Computed values

crystal  space group  system  method  remark  result
hexagonal YbAuBi  P6$_{3}$mc, #186  negative charge carriers (e⁻)  r²SCAN + spin-orbit coupling  The undoped crystal's own electrons and holes change the coefficient by 10 μV/K or more up to 10²¹ per cm³ at 300 K, up to 10²¹ at 600 K and up to 10²¹ at 900 K, and the second set's often at heavier doping and lower temperature too. Those values hang on the overlap, and on giving electrons and holes the same relaxation time. r2SCAN can close a real gap  Seebeck coefficient at 900 K (doping 1e+18 per cm³) -96 μV/K; Seebeck coefficient at 900 K (doping 1e+19 per cm³) -96 μV/K; Seebeck coefficient at 900 K (doping 1e+20 per cm³) -95 μV/K; Seebeck coefficient at 900 K (doping 1e+21 per cm³) -86 μV/K
8H-ZnS  P63mc  electrons  r²SCAN + spin-orbit coupling  -  Seebeck coefficient at 900 K (doping 1e+18 per cm³) -440 μV/K; Seebeck coefficient at 900 K (doping 1e+19 per cm³) -250 μV/K; Seebeck coefficient at 900 K (doping 1e+20 per cm³) -94 μV/K
tetragonal AgZn$_{2}$InS$_{4}$  I$\bar{4}$2m, #121  p-type carriers  HSE06 + spin-orbit coupling  -  Seebeck coefficient at 900 K (doping 1e+18 per cm³) 752 μV/K; Seebeck coefficient at 900 K (doping 1e+19 per cm³) 554 μV/K; Seebeck coefficient at 900 K (doping 1e+20 per cm³) 358 μV/K; Seebeck coefficient at 900 K (doping 1e+21 per cm³) 180 μV/K
triclinic Sr(ClO$_{4}$)$_{2}$·4H$_{2}$O  P$\bar{1}$, #2  negative charge carriers (e⁻)  HSE06 + spin-orbit coupling  -  Seebeck coefficient at 900 K (doping 1e+18 per cm³) -560 μV/K; Seebeck coefficient at 900 K (doping 1e+19 per cm³) -363 μV/K; Seebeck coefficient at 900 K (doping 1e+20 per cm³) -178 μV/K